{"formula": "Ba2NdWO6", "sg": "C2/m", "xc": "r2SCAN+U", "unit cell volume [Å³]": 314.6, "number of formula units Z": 2}
{"formula": "rock-salt ScBi", "xc": "r2SCAN+rVV10", "unit cell volume (Z = 4) [Å³]": 214.2}
{"formula": "La3Sb2S", "sg": "P-3m1", "xc": "PET-OMat-S (machine-learned potential)", "unit cell volume (6 atoms) [Å³]": 190.0, "volume per atom [Å³]": 31.67}
{"formula": "Si8C7Ge", "sg": "P3m1", "xc": "GFN1-xTB (tight binding)", "volume of the conventional unit cell (16 atoms) [Å³]": 205.2}
{"formula": "MgSiO3 ilmenite", "xc": "AM05", "volume of the conventional unit cell (hexagonal axes) [Å³]": 266.4, "number of atoms in the cell": 30}
{"formula": "Hf3RhMn2Al3", "sg": "P-62m", "xc": "r2SCAN+rVV10", "unit cell volume [Å³]": 150.0, "number of atoms in the cell": 9}
{"formula": "GeHTe", "sg": "P-1", "xc": "r2SCAN+rVV10", "unit-cell volume [Å³]": 141.7, "number of formula units Z": 2, "volume per atom [Å³]": 23.62}
{"formula": "Rb2Mn3F12", "sg": "R-3m", "xc": "r2SCAN+U", "unit cell volume (hexagonal axes) [Å³]": 766.5, "number of atoms in the cell": 51, "volume per atom [Å³]": 15.03}
{"formula": "Nb3SeI3Br4", "sg": "P3m1", "xc": "rev-vdW-DF2", "conventional cell volume (Z = 1) [Å³]": 309.3}
{"formula": "CsLi2Br3", "sg": "P-4m2", "xc": "r²SCAN", "unit cell volume [Å³]": 180.1, "number of atoms in the cell": 6}
{"formula": "LaLuCo4", "sg": "F-43m", "xc": "r²SCAN", "conventional cell volume [Å³]": 374.2, "number of formula units Z": 4}
{"formula": "Nb2AlC", "sg": "R3m", "xc": "PET-OMat-S (machine-learned potential)", "cell volume V (hexagonal axes) [Å³]": 177.3, "number of formula units Z": 3}
{"formula": "L12 MnPt3", "sg": "Pm-3m", "xc": "PW91", "unit-cell volume [Å³]": 60.93, "number of atoms in the cell": 4, "volume per atom [Å³]": 15.23}
{"formula": "Hf2PdSb3", "sg": "P-4m2", "xc": "HSE", "unit cell volume [Å³]": 132.0, "number of formula units Z": 1, "volume per atom [Å³]": 22.00}
{"formula": "FeB", "sg": "Cmcm", "xc": "PET-OMat-S (machine-learned potential)", "cell volume (8 atoms) [Å³]": 63.74}
{"formula": "V2Cr3Si", "sg": "Cmmm", "xc": "r²SCAN", "cell volume V (Z = 2) [Å³]": 152.2, "volume per atom [Å³]": 12.68}